When hexagonal TaMoC2 in P-6m2 (3/3 SL) is calculated with r²SCAN, the formation energy is -0.24 eV/atom.
When MgNi4O5(O2)2 in P2/c is calculated with r²SCAN, the formation energy is -0.94 eV/atom.
When AgGaI4 in I-4 is calculated with r²SCAN, the formation energy is -0.52 eV/atom.
We ran r²SCAN on orthorhombic Ba2CaZn3 in Cmmm and found that its formation energy is -0.16 eV/atom.